First-principles data

Task: estimate the SG4 result for LaCaSe2 (#123).
Answer: V/N 26.3 Å³ per atom

Task: estimate the r²SCAN+rVV10 result for Ba4PI2Br (P2/m).
Answer: wavelength of the dip in reflectivity 650 nm and R at the reflectance dip 3 %

Task: estimate the HSE result for Hf2MgN (Cmcm).
Answer: calculated band gap 0.00 eV

Task: estimate the GGA-PBEsol result for Sn6Au3Pd (#156) (-2.4% (0001) biaxial strain).
Answer: strain energy per atom 10.57 meV/atom and half-trace of the in-plane stress tensor (compression negative) -2.830 GPa

Q: What does r²SCAN+rVV10 give for MgBr2(0001) [P-3m1] deposited on GaN(100) [F-43m]?
A: The work of separation per unit area is 0.299 J/m^2, the shortest distance across the interface is 2.89 Å and the interface dipole is -0.797 eV.

Q: What does HSE give for a random substitutional alloy of AgInTe0.5S1.5 (#122)?
A: The calculated band gap is 1.23 eV.

Task: estimate the HSE result for BaLaMnS4 (Cmcm).
Answer: calculated bandgap E_g for a single spin orientation 2.03 eV

Task: estimate the r²SCAN result for In2GeS4 (#12).
Answer: sulfur 3p occupation number per atom 4.6 and mean energy of the filled sulfur 3p states measured from the valence band edge -2.99 eV

Q: What does r²SCAN+rVV10 shifted to the HSE06 gap give for PtSrH2Cl8 (#2)?
A: The principal refractive index at 589 nm (33° from a) is 1.92, the principal refractive index at 589 nm (33° from b) is 1.94 and the principal index of refraction at λ = 589 nm with vibration direction 22° from c is 2.01.

Q: What does HSE give for chalcopyrite zinc tin diphosphide (-3% [110] uniaxial strain)?
A: The calculated smallest direct gap is 1.556 eV.
Experimentally, unstrained ZnSnP2 (I-42d) has a band gap of 1.62 eV.

Task: estimate the r²SCAN result for InIrCoZr (#216).
Answer: imaginary part of the dielectric constant due to interband transitions at 0.5 eV 41, imaginary part of the dielectric constant due to interband transitions at 0.75 eV 23, imaginary part of the dielectric constant due to interband transitions at 1 eV 11, imaginary part of the dielectric constant due to interband transitions at 1.25 eV 14, imaginary part of the dielectric constant due to interband transitions at 1.5 eV 14 and imaginary part of the dielectric constant due to interband transitions at 2 eV 12

Q: What does r²SCAN+rVV10 give for AmCsS2 (#166)?
A: The B_0 is 42 GPa.